With r²SCAN, we obtain for the 119Sn Mössbauer spectrum of BaSn2F11 (Cmmm) a Sn isomer shift relative to CaSnO3 or SnO2 of -0.25 mm/s, a nuclear quadrupole splitting of Sn of -1.65 mm/s, a zz component of the Sn electric-field-gradient tensor in its principal axis system of 19.9 ×10²¹ V/m² and a η_Q(Sn) of 0.04. Calculations on the 119Sn Mössbauer spectrum of CrFe2SnC (C2/m) with r²SCAN yield a Sn isomer shift relative to CaSnO3 or SnO2 of 1.60 mm/s, a nuclear quadrupole splitting of Sn of 0.91 mm/s, a zz component of the Sn electric-field-gradient tensor in its principal axis system of -10.2 ×10²¹ V/m² and a η_Q(Sn) of 0.68. Calculations on the 119Sn Mössbauer spectrum of SrSn2Ge2 (P-3m1) with r²SCAN yield a Sn isomer shift relative to CaSnO3 or SnO2 of 2.50 mm/s, a nuclear quadrupole splitting of Sn of 0.40 mm/s, a zz component of the Sn electric-field-gradient tensor in its principal axis system of -4.81 ×10²¹ V/m² and a η_Q(Sn) of 0.00. Calculations on tin-119 Mössbauer spectra of monoclinic Ba4SnAt4 (C2/m, No. 12) with r2SCAN+rVV10 yield a Sn isomer shift relative to CaSnO3 or SnO2 of 1.95 mm/s, a nuclear quadrupole splitting of Sn of -0.26 mm/s, a zz component of the Sn electric-field-gradient tensor in its principal axis system of 3.08 ×10²¹ V/m² and a η_Q(Sn) of 0.11. Calculations on tin-119 Mössbauer spectra of orthorhombic Sc2SnO (Pnma, No. 62) with r²SCAN yield a Sn isomer shift relative to CaSnO3 or SnO2 of 1.92 mm/s, a nuclear quadrupole splitting of Sn of -2.00 mm/s, a zz component of the Sn electric-field-gradient tensor in its principal axis system of 21.5 ×10²¹ V/m² and a η_Q(Sn) of 0.87. Calculations on tin-119 Mössbauer spectra of rhombohedral Cs4EuSn3Se9 (R3, No. 146) with r2SCAN+rVV10 yield a Sn isomer shift relative to CaSnO3 or SnO2 of 1.61 mm/s, a nuclear quadrupole splitting of Sn of -0.87 mm/s, a zz component of the Sn electric-field-gradient tensor in its principal axis system of 9.42 ×10²¹ V/m² and a η_Q(Sn) of 0.84. With r2SCAN+rVV10, we obtain for tin-119 Mössbauer spectra of triclinic CsTlSnS3 (P-1, No. 2) a Sn isomer shift relative to CaSnO3 or SnO2 of 1.33 mm/s, a nuclear quadrupole splitting of Sn of -1.14 mm/s, a zz component of the Sn electric-field-gradient tensor in its principal axis system of 12.6 ×10²¹ V/m² and a η_Q(Sn) of 0.77. With r²SCAN, we obtain for tin-119 Mössbauer spectra of monoclinic La6CoIrSn2 (C2/m, No. 12) a Sn isomer shift relative to CaSnO3 or SnO2 of 1.89 mm/s, a nuclear quadrupole splitting of Sn of -0.27 mm/s, a zz component of the Sn electric-field-gradient tensor in its principal axis system of 3.23 ×10²¹ V/m² and a η_Q(Sn) of 0.11. With r²SCAN, we obtain for tin-119 Mössbauer spectra of antiperovskite Y3SnC a Sn isomer shift relative to CaSnO3 or SnO2 of 1.63 mm/s and a nuclear quadrupole splitting of Sn of 0.00 mm/s. With r²SCAN, we obtain for the 119Sn Mössbauer spectrum of Li2Sn(OH)6·2H2O (P21/c) a Sn isomer shift relative to CaSnO3 or SnO2 of 0.07 mm/s, a nuclear quadrupole splitting of Sn of -0.31 mm/s, a zz component of the Sn electric-field-gradient tensor in its principal axis system of 3.53 ×10²¹ V/m² and a η_Q(Sn) of 0.55. With r²SCAN, we obtain for the 119Sn Mössbauer spectrum of Y3NiPt2Sn3 (P-62m) a Sn isomer shift relative to CaSnO3 or SnO2 of 1.68 mm/s, a nuclear quadrupole splitting of Sn of -0.66 mm/s, a zz component of the Sn electric-field-gradient tensor in its principal axis system of 7.92 ×10²¹ V/m² and a η_Q(Sn) of 0.15. Calculations on tin-119 Mössbauer spectra of hexagonal ScCoSn (P-62m, No. 189) with r²SCAN yield a Sn isomer shift relative to CaSnO3 or SnO2 of 1.64 mm/s. With r²SCAN, we obtain for tin-119 Mössbauer spectra of monoclinic BaIr2SnSb (P2_1/m, No. 11) a Sn isomer shift relative to CaSnO3 or SnO2 of 1.75 mm/s, a nuclear quadrupole splitting of Sn of 0.68 mm/s, a zz component of the Sn electric-field-gradient tensor in its principal axis system of -8.20 ×10²¹ V/m² and a η_Q(Sn) of 0.01. Calculations on tin-119 Mössbauer spectra of tetragonal Ba4Ga4SnSe12 (P-42_1c, No. 114) with r2SCAN+rVV10 yield a Sn isomer shift relative to CaSnO3 or SnO2 of 1.61 mm/s, a nuclear quadrupole splitting of Sn of 0.26 mm/s, a zz component of the Sn electric-field-gradient tensor in its principal axis system of -3.13 ×10²¹ V/m² and a η_Q(Sn) of 0.00. Calculations on tin-119 Mössbauer spectra of orthorhombic Ba3Al2Sn2 (Immm, No. 71) with r²SCAN yield a Sn isomer shift relative to CaSnO3 or SnO2 of 1.87 mm/s, a nuclear quadrupole splitting of Sn of 0.57 mm/s, a zz component of the Sn electric-field-gradient tensor in its principal axis system of -6.14 ×10²¹ V/m² and a η_Q(Sn) of 0.87. Calculations on the 119Sn Mössbauer spectrum of Mg14AlSn (Amm2) with r²SCAN yield a Sn isomer shift relative to CaSnO3 or SnO2 of 2.26 mm/s, a nuclear quadrupole splitting of Sn of -0.25 mm/s, a zz component of the Sn electric-field-gradient tensor in its principal axis system of 2.66 ×10²¹ V/m² and a η_Q(Sn) of 0.93. Calculations on the 119Sn Mössbauer spectrum of Sc5Rh6Sn (Immm) with r²SCAN yield a Sn isomer shift relative to CaSnO3 or SnO2 of 1.34 mm/s, a nuclear quadrupole splitting of Sn of -0.14 mm/s, a zz component of the Sn electric-field-gradient tensor in its principal axis system of 1.72 ×10²¹ V/m² and a η_Q(Sn) of 0.01. With r2SCAN+rVV10, we obtain for tin-119 Mössbauer spectra of triclinic CsYSn2Cl8 (P-1, No. 2) a Sn isomer shift relative to CaSnO3 or SnO2 of 3.78 mm/s, a nuclear quadrupole splitting of Sn of 1.42 mm/s, a zz component of the Sn electric-field-gradient tensor in its principal axis system of -16.9 ×10²¹ V/m² and a η_Q(Sn) of 0.30.